Computed values

Within r2SCAN+U, Cu(HSeO3)2 [P21/c, monoclinic] is found to have a Cu-site Vzz of -15.4 ×10²¹ V/m², an electric field gradient asymmetry η at the copper nucleus of 0.05, a magnitude of CQ(Cu) of 82.2 MHz, a position of the highest-frequency peak in the copper NQR spectrum of 41.1 MHz, a H-site Vzz of 2.83 ×10²¹ V/m² and an electric field gradient asymmetry η at the hydrogen nucleus of 0.15. Within r²SCAN, Y3RhPt2GaSn2 [Amm2, orthorhombic] is found to have a K0 of 117 GPa. Within HSE06+D3, IrSbS3 [Pnma] is found to have a heat of formation of -0.50 eV atom⁻¹. Within HSE, the Ga_Al–Vac_O complex in θ-Al2O3 [C2/m, monoclinic] (remark: Ga_Al–v_O(+2) has rearranged away from the named sites) is found to have a pair binding energy (EF at the VBM, energy released on pairing) of 0.03 eV. Hole-type charge carriers in BaSr3Ti4O12 [I4mm, tetragonal] was studied in r2SCAN with spin–orbit coupling, where its thermoelectric power at 600 K and a carrier density of 1e+18 cm⁻³ equals 755 μV/K, its thermoelectric power at 600 K and a carrier density of 1e+19 cm⁻³ equals 557 μV/K, its thermoelectric power at 600 K and a carrier density of 1e+20 cm⁻³ equals 362 μV/K and its thermoelectric power at 600 K and a carrier density of 1e+21 cm⁻³ equals 186 μV/K. C11H13BrO3 [C2, monoclinic] was studied in r2SCAN+rVV10, where its valence-band hole effective mass at an angle of 19° to a equals 12 m₀, its b-axis hole mass mh,b equals 16 m₀ and its hole mass 19° off the ab-plane normal equals 43 m₀. NaInOSe [Pmc21, orthorhombic] was studied in r2SCAN with spin–orbit coupling, where its VB spin splitting equals 14 meV, its linear-in-k valence-band spin-splitting parameter equals 0.23 eV Å, its CB spin splitting equals 0.00 meV and its coefficient α of the linear-in-k spin splitting in the conduction band equals 0.12 eV Å. Within r²SCAN, TaNb5Pt2 [P-4m2, tetragonal] is found to have a total DOS at the Fermi energy calculated with SOC of 1.13 per eV per atom and an E_coh with spin-orbit coupling of 6.67 eV atom⁻¹. Ba2MgBi3 [Pnma, orthorhombic] was studied in r2SCAN+rVV10, where its total DOS at the Fermi energy calculated with SOC equals 0.34 per eV per atom. Within r²SCAN, Y6PtAu5 [Immm, orthorhombic] is found to have a total DOS at the Fermi energy calculated with SOC of 0.53 per eV per atom. Within HSE, CdGa2S4 [P-42m, tetragonal] is found to have a lowest zone-centre optic mode frequency (negative when imaginary) of 73.67 cm-1. Within r2SCAN+rVV10 with HSE06 band edges, Pmc21 InGaN2(100) [wurtzite (11-20)] on Pm-3m KTaO3(110), fit 2 is found to have a VBM of InGaN2 relative to KTaO3 of 1.93 eV and a CBM of InGaN2 relative to KTaO3 of 0.0952 eV. Within r2SCAN+U, Cu3(PO4)F3 [R3, rhombohedral] is found to have a Cu-site Vzz of -14.6 ×10²¹ V/m², an electric field gradient asymmetry η at the copper nucleus of 0.29, a magnitude of CQ(Cu) of 77.8 MHz, a position of the highest-frequency peak in the copper NQR spectrum of 39.4 MHz, a P-site Vzz of 2.63 ×10²¹ V/m² and an electric field gradient asymmetry η at the phosphorus nucleus of 0.00. Hf3GeSi5 [Cmcm, orthorhombic] was studied in r²SCAN, where its volume equals 16.4 Å³/atom. Within r²SCAN, LaIn4 [Imma, orthorhombic] (remark: metallic, and in good metals electrons carry most of the heat) is found to have a B/G of 2.18, a vl of 3.42 km s⁻¹, a transverse speed of sound of 1.83 km s⁻¹, a mean sound speed of 2.04 km s⁻¹, a Debye temperature θD of 203 K and a κL,min of 0.44 W m⁻¹ K⁻¹. Within MS0, Pb3SSe2 [C2/m] (C2/m order) (remark: doubtful: it includes the strain energy of another functional's geometry) is found to have an energy relative to the ordered C2/c structure of -0.889 meV/atom. Within r2SCAN+rVV10, Rb3NaNp3S8 [R-3m, rhombohedral] is found to have a hole effective mass in the ab plane of 7.3 m₀ and a mh* (∥ c) of 16 m₀. InTi2F8 [Immm] was studied in r²SCAN, where its Weiss constant θ equals 172 K. Within optB88-vdW, Ni2Pd4Ge3 [Amm2, orthorhombic] is found to have a calculated bandgap of 0.00 eV. CsVCl3 [P63/mmc, hexagonal] was studied in r2SCAN+U+rVV10 shifted to the HSE06 gap, where its n(E ⊥ c) at 589 nm equals 1.77 and its refractive index along the c axis at 589 nm equals 1.83. Within r²SCAN, HfZrPt [Fmmm, orthorhombic] is found to have an avg. Bader vol. (Hf) of 17.9 Å^3, an avg. Bader vol. (Zr) of 17.8 Å^3 and an avg. Bader vol. (Pt) of 24.4 Å^3. ScTiP [P4/nmm, tetragonal] was studied in r²SCAN, where its shear modulus μ equals 79.9 GPa, its Young's modulus equals 198 GPa, its Poisson coefficient equals 0.24, its theoretical density equals 4.12 g cm⁻³, its hydrostatic bulk modulus equals 126 GPa and its universal anisotropy equals 0.37. Within r²SCAN, A-site-ordered perovskite NdCu3Fe4O12 is found to have a heat of formation of -1.59 eV atom⁻¹. Within r²SCAN, La2Co2SnSi [P4mm] is found to have a Co-site Vzz of 0.75 ×10²¹ V/m², an electric field gradient asymmetry η at the cobalt nucleus of 0.11, a magnitude of CQ(Co) of 7.64 MHz, a position of the highest-frequency peak in the cobalt NQR spectrum of 1.63 MHz, a Sn-site Vzz of 0.09 ×10²¹ V/m² and an electric field gradient asymmetry η at the tin nucleus of 0.00.